{"compound": "ZnPt₁₂Ni₃", "space_group": "P4/mmm", "method": "r2SCAN", "magnetic moment per formula unit [μB]": 0.00}
{"compound": "GaAu₂BS₄", "space_group": "I4̄", "method": "r²SCAN+rVV10", "magnetic moment per formula unit [μB]": 0.00}
{"compound": "orthorhombic chromium arsenide", "method": "optB88-vdW", "remark": "in its own antiferromagnetic order", "magnetic moment per formula unit [μB]": 0.00}
{"compound": "MgB₂C₂", "space_group": "Cmce", "method": "r²SCAN+rVV10", "magnetic moment per formula unit [μB]": 0.00}
{"compound": "Cr₂Mg₂O₇", "space_group": "C2/m", "method": "r²SCAN+U", "magnetic moment per formula unit [μB]": 2.00}
{"compound": "Ca₃UO₆ (tricalcium uranate)", "space_group": "P2₁/c", "method": "r²SCAN+U", "magnetic moment per formula unit [μB]": 0.00}
{"compound": "K2Sr3O4", "space_group": "R-3m", "method": "r2SCAN", "magnetic moment per formula unit [μB]": 0.00}
{"compound": "FeCuCsF₆", "space_group": "P1̄", "method": "r²SCAN+U", "magnetic moment per formula unit [μB]": 0.00}
{"compound": "Ti2Cu12O", "space_group": "P-3", "method": "r2SCAN", "magnetic moment per formula unit [μB]": 0.00}
{"compound": "Ag₁₆Cu₈NiO₃₂P₇", "space_group": "P1", "method": "r2SCAN", "magnetic moment per formula unit [μB]": 1.00}
{"compound": "Fe₃K₃Cl₁₃", "space_group": "P2", "method": "r²SCAN+rVV10", "remark": "the magnetic order is undecided", "magnetic moment per formula unit [μB]": 4.00}
{"compound": "NiFe₂", "space_group": "Fd3̄m", "method": "WC", "remark": "another spin order may be lower", "magnetic moment per formula unit [μB]": 4.59}
{"compound": "ZnNi(CN)₄ (zinc tetracyanonickelate)", "space_group": "P4₂/mcm", "method": "r2SCAN", "magnetic moment per formula unit [μB]": 0.00}
{"compound": "rhombohedral bismuth ferrite", "method": "PBE", "remark": "not the ground state; doubtful", "magnetic moment per formula unit [μB]": 4.44}
{"compound": "IrTe₂ (iridium ditelluride)", "space_group": "Pnma", "method": "r2SCAN", "magnetic moment per formula unit [μB]": 0.00}
{"compound": "Pd₇Fe", "space_group": "I4/mmm", "method": "r²SCAN+rVV10", "magnetic moment per formula unit [μB]": 5.79}
{"compound": "Ni₄GdCe", "space_group": "F4̄3m", "method": "r2SCAN", "magnetic moment per formula unit [μB]": 7.69}
{"compound": "Ni₇Ir", "space_group": "Fm3̄m", "method": "PBEsol", "magnetic moment per formula unit [μB]": 4.25}
{"compound": "HgLi₄S₃", "space_group": "P4/mmm", "method": "r2SCAN", "magnetic moment per formula unit [μB]": 0.00}
{"compound": "GaAg₂BS₄", "space_group": "I4̄", "method": "r2SCAN", "magnetic moment per formula unit [μB]": 0.00}
{"compound": "TiHf₂Sb", "space_group": "P4/mmm", "method": "MS1", "remark": "another spin order may be lower", "magnetic moment per formula unit [μB]": 1.57}
{"compound": "NpRhSrO₆", "space_group": "P3̄1c", "method": "r2SCAN", "magnetic moment per formula unit [μB]": 0.00}
{"compound": "stannite-type GaZn₂CuSe₄", "method": "r2SCAN", "magnetic moment per formula unit [μB]": 0.00}
{"compound": "CoMn₂", "space_group": "P3̄m1", "method": "optPBE-vdW", "remark": "doubtful; other calculations of this phase find no net moment", "magnetic moment per formula unit [μB]": 4.84}